formula  symmetry  method  result
SnRh2Ca2  No. 15  r2SCAN meta-GGA  convex hull distance ΔE_hull 3 meV atom⁻¹; cohesive energy 4.32 eV/atom; density of states at the Fermi level 0.41 per eV per atom; bare electronic specific heat coefficient γ 4.80 mJ/(mol K²); volumetric mass density 6.07 g/cc; SOC-corrected formation energy -0.660 eV/atom
Cu4BaP2  No. 166  r2SCAN meta-GGA  convex hull distance ΔE_hull 46 meV atom⁻¹; cohesive energy 3.93 eV/atom; density of states at the Fermi level 0.25 per eV per atom; bare electronic specific heat coefficient γ 4.06 mJ/(mol K²); volumetric mass density 6.48 g/cc